Computed values

Q: What does r²SCAN give for Ba2Au5Ge2 (space group P4/mmm)?
A: The lightness (L*) is 74, the a* value is 1, the b* is 17 and the C* (CIELAB color) is 17.

Task: estimate the GGA-PBEsol result for Na2LaBiTe4 (space group P2/m, #10).
Answer: arithmetic mean of the Voigt and Reuss shear moduli 15.87 GPa, Hill-averaged Young's modulus 40.26 GPa, Poisson's ratio (Voigt–Reuss–Hill average) 0.269, polycrystalline P-wave velocity 2.961 km/s and polycrystalline transverse sound velocity 1.666 km/s

Q: What does PET-OMat-S (machine-learned potential) give for Sr2HfO4 (space group Pbam, #55) (under biaxial strain of +3% in the (001) plane, other dimensions fixed)?
A: The lowest q = 0 optical phonon frequency ν_opt (minus sign if imaginary) is 32.74 cm-1.

Task: estimate the GGA-PBEsol result for CuZn2Ga (space group P4/mmm).
Answer: DOS within ~0.2 eV of EF 0.294 states/eV per atom, elastic stiffness constant C11 94.91 GPa, elastic stiffness constant C12 103.0 GPa, elastic stiffness constant C13 68.78 GPa, elastic stiffness constant C33 245.4 GPa and elastic stiffness constant C44 60.34 GPa